Simulation summary

Within r2SCAN, hexagonal La3NiAl3Sn2 [P-62m] is found to have an optical absorption per unit volume of a small spherical particle in water between 400 and 700 nm of 12 μm²/μm³ and an optical absorption per unit volume of a small spherical particle in water between 700 and 1350 nm of 4.2 μm²/μm³.
orthorhombic La3Pt2Cu2Ge4 [Immm] was studied in r2SCAN, where its optical absorption per unit volume of a small spherical particle in water between 400 and 700 nm equals 18 μm²/μm³ and its optical absorption per unit volume of a small spherical particle in water between 700 and 1350 nm equals 8.0 μm²/μm³.